Simulation summary

r²SCAN predicts that a neutral In vacancy defect in In4PdLa (No. 63) (4c site (0, 0.57, 0.25), under In-rich conditions) has a unrelaxed formation energy of 1.16 eV and a change of net moment of 0.0 μB.